Simulation summary

Fe₂AlSi in P4/mmm
functional: DFT-r2SCAN
CIELAB lightness L*: 75
CIE b*: 7
C*ab: 7